First-principles data

formula & symmetry & method & result \\
\hline
beta-tin Si & I41/amd & GFN1-xTB (tight binding) & cell volume 67.26 Å³; number of atoms in the cell 4 \\
Bi2 S3 Sb1 Sc6 & C2/m, monoclinic & DFT (r2SCAN) & cell volume (24 atoms) 521.3 Å³ \\
monoclinic AlGaO₃ & - & MACE-MPA-0 (machine-learned potential) & volume of the unit cell (Z = 4) 207.9 Å³ \\
Al3 O8 V3 & R3̄m, rhombohedral & DFT (r2SCAN) & unit-cell volume (hexagonal axes) 409.1 Å³; number of atoms in the cell 42 \\